Calculated properties

| formula | symmetry | theory | result |
|---|---|---|---|
| Ag4Cl3F2 | C2/c | r²SCAN | energy above the convex hull 36 meV/atom; cohesive energy Ec 2.74 eV per atom; total DOS at the Fermi energy 0.25 per eV per atom; bare Sommerfeld coefficient 5.31 mJ/(mol K²); ρ 5.15 g/cc |
| Ta3Mo4Cr | P4/mmm | r²SCAN | energy above the convex hull 100 meV/atom; cohesive energy Ec 6.31 eV per atom; total DOS at the Fermi energy 0.48 per eV per atom; bare Sommerfeld coefficient 9.12 mJ/(mol K²); ρ 12.77 g/cc; spin-orbit-corrected formation energy per atom -0.081 eV per atom |
| tetragonal Zr₂Pd₉Ge | P4/mmm | r²SCAN | energy above the convex hull 34 meV/atom; cohesive energy Ec 5.03 eV per atom; total DOS at the Fermi energy 0.20 per eV per atom; bare Sommerfeld coefficient 5.5 mJ/(mol K²); ρ 10.76 g/cc |
| orthorhombic Sr₂Au₃Ge₅ | Ibam | r²SCAN | energy above the convex hull 29 meV/atom; cohesive energy Ec 3.78 eV per atom; total DOS at the Fermi energy 0.30 per eV per atom; bare Sommerfeld coefficient 7.1 mJ/(mol K²); ρ 8.67 g/cc; spin-orbit-corrected formation energy per atom -0.472 eV per atom |
| orthorhombic Sr₃In₉Ga₂ | Immm | r²SCAN | energy above the convex hull 39 meV/atom; cohesive energy Ec 2.74 eV per atom; total DOS at the Fermi energy 0.33 per eV per atom; bare Sommerfeld coefficient 10.8 mJ/(mol K²); ρ 6.28 g/cc |
| Ti2CrCoPt2Al2 | P-4m2 | r²SCAN | energy above the convex hull 33 meV/atom; cohesive energy Ec 5.27 eV per atom; total DOS at the Fermi energy 0.37 per eV per atom; bare Sommerfeld coefficient 6.96 mJ/(mol K²); ρ 9.69 g/cc; spin-orbit-corrected formation energy per atom -0.754 eV per atom |
| LaMg2InGa | I4mm | r²SCAN | energy above the convex hull 4 meV/atom; cohesive energy Ec 3.00 eV per atom; total DOS at the Fermi energy 0.31 per eV per atom; bare Sommerfeld coefficient 3.60 mJ/(mol K²); ρ 5.00 g/cc |
| orthorhombic Mg₂CoRuGe₂ | Ibam | r²SCAN | energy above the convex hull 2 meV/atom; cohesive energy Ec 3.99 eV per atom; total DOS at the Fermi energy 0.30 per eV per atom; bare Sommerfeld coefficient 4.20 mJ/(mol K²); ρ 5.98 g/cc |